First-principles data

## cubic BaAu (No. 225)
r2SCAN meta-GGA results
formation energy relative to the convex hull: 31 meV atom⁻¹
crystal binding energy relative to isolated atoms: 3.49 eV atom⁻¹
D(E_F): 0.64 per eV per atom
unrenormalized Sommerfeld coefficient γ_0: 3.00 mJ/(mol K²)
volumetric mass density: 7.54 g/cc
formation energy per atom including spin-orbit coupling: -0.736 eV atom⁻¹

## tetragonal Zr3Ag5 (No. 123)
r2SCAN meta-GGA results
formation energy relative to the convex hull: 72 meV atom⁻¹
crystal binding energy relative to isolated atoms: 3.95 eV atom⁻¹
D(E_F): 0.49 per eV per atom
unrenormalized Sommerfeld coefficient γ_0: 9.12 mJ/(mol K²)
volumetric mass density: 8.66 g/cc

## amorphous Nb0.65La0.18Bi0.12Si0.05O2.17
r2SCAN+rVV10 results
remark: a learned potential made the glass
phonon entropy at 300 K: 2.55 k_B per atom
phonon zero-point energy: 68.2 meV atom⁻¹

## CrGeWO6 (P42nm)
r2SCAN+U results
heat capacity at 50 K and constant volume: 12.6 J/(mol K)
heat capacity at 100 K and constant volume: 47.7 J/(mol K)
heat capacity at 200 K and constant volume: 116.1 J/(mol K)
heat capacity at 298 K and constant volume: 157.5 J/(mol K)
heat capacity at 600 K and constant volume: 203.4 J/(mol K)
heat capacity at 1000 K and constant volume: 216.0 J/(mol K)

## rhombohedral perovskite lanthanum manganite (LaMnO3)
r2SCAN+U results
formation energy relative to the convex hull: 0.0 meV atom⁻¹
D(E_F): 0.10 per eV per atom
unrenormalized Sommerfeld coefficient γ_0: 1.25 mJ/(mol K²)
volumetric mass density: 6.65 g/cc
measured: density = 6.785 g/cm³ (trigonal R-3c, polycrystal, XRD Rietveld)

## fluorite-type nickel disilicide (NiSi2)
r2SCAN, quasi-harmonic to first order, at constant pressure, with the electrons' part, if any results
constant-pressure heat capacity C_p at 300 K computed with the r2SCAN functional: 65.4 J/(mol K)

## orthorhombic MgZr2Zn2 (No. 65)
r2SCAN meta-GGA results
formation energy relative to the convex hull: 51 meV atom⁻¹
crystal binding energy relative to isolated atoms: 3.41 eV atom⁻¹
D(E_F): 0.72 per eV per atom
unrenormalized Sommerfeld coefficient γ_0: 8.45 mJ/(mol K²)
volumetric mass density: 5.86 g/cc

## tetragonal Hf2PdAl2 (No. 127)
r2SCAN meta-GGA results
formation energy relative to the convex hull: 45 meV atom⁻¹
crystal binding energy relative to isolated atoms: 5.41 eV atom⁻¹
D(E_F): 0.35 per eV per atom
unrenormalized Sommerfeld coefficient γ_0: 4.10 mJ/(mol K²)
volumetric mass density: 9.60 g/cc
formation energy per atom including spin-orbit coupling: -0.613 eV atom⁻¹

## CoNi2Ga (P4/mmm), -3% biaxial strain in the (001) plane
PBEsol+DMFT results
γ: 40.16 mJ/(mol K²)

## tetragonal Ag3CrS4 (No. 121)
r2SCAN meta-GGA results
formation energy relative to the convex hull: 120 meV atom⁻¹
crystal binding energy relative to isolated atoms: 3.29 eV atom⁻¹
D(E_F): 0.35 per eV per atom
unrenormalized Sommerfeld coefficient γ_0: 6.56 mJ/(mol K²)
volumetric mass density: 4.80 g/cc

## monoclinic Bi3SbSe6 (No. 11)
r2SCAN+rVV10, harmonic results
r2SCAN first phonon gap ω_top/ω_bottom (no gap = 1): 1.03
r2SCAN zero-point vibrational energy: 19.6 meV atom⁻¹
r2SCAN phonon entropy S_ph(298 K): 458 J/(mol K)

## triclinic Pt7Ni4 (No. 2), biaxially strained by +1% in the (010) plane
PBEsol+DMFT results
γ: 84.57 mJ/(mol K²)

## tetragonal MgNbPt2 (No. 123)
PBEsol+DMFT results
γ: 3.496 mJ/(mol K²)

## hexagonal close-packed calcium (Ca)
PET-OMAD-S (machine-learned potential) results
orientation-averaged linear thermal expansion coefficient α_L(300 K): 20.30 ppm/K
thermodynamic Grüneisen parameter γ_th at 300 K: 1.095
C_P(T = 300 K): 24.81 J/(mol K)
S at 298.15 K: 42.32 J/(mol K)
measured: Ca (fcc, Fm-3m): linear thermal expansion coefficient = 22 10⁻⁶/K (298 K), Grüneisen parameter = 1.14, heat capacity = 6.29 cal/(mol K); Ca (solid I): standard entropy = 9.95 cal/(mol K) (298 K)

## trigonal Mo2C (dimolybdenum carbide) (No. 162)
PBEsol+DMFT results
γ: 5.439 mJ/(mol K²)
measured: Mo2C (alpha-Mo2C, orthorhombic, Pbcn): Sommerfeld coefficient = 6.81 mJ/(mol K²) (polycrystal, nominal composition Mo0.65C0.35, calorimetry)

## Ca2Ni12Si7 (P-6)
r2SCAN meta-GGA results
formation energy relative to the convex hull: 24 meV atom⁻¹
crystal binding energy relative to isolated atoms: 4.98 eV atom⁻¹
D(E_F): 0.57 per eV per atom
unrenormalized Sommerfeld coefficient γ_0: 28.6 mJ/(mol K²)
volumetric mass density: 6.15 g/cc